First-principles data

Q: What does r2SCAN+rVV10 give for C$_{24}$H$_{16}$Cd$_2$N$_{14}$O$_6$ in P$\bar{1}$, #2?
A: The shortest C–H distance is 1.08 Å, the d$_{NN}$(N–N) is 1.17 Å, the shortest O–N distance is 1.23 Å, the shortest C–N distance is 1.33 Å and the shortest Cd–N distance is 2.35 Å.